Simulation summary

- FeMoV$_2$ [P4/mmm]: DFT-r2SCAN absorption cross section per unit volume of a small sphere in water from 400 to 700 nm 8.9 μm²/μm³, absorption cross section per unit volume of a small sphere in water from 700 to 1350 nm 3.9 μm²/μm³
- Y6Mg23Ga [Fm-3m]: DFT-r2SCAN absorption cross section per unit volume of a small sphere in water from 400 to 700 nm 15 μm²/μm³, absorption cross section per unit volume of a small sphere in water from 700 to 1350 nm 4.3 μm²/μm³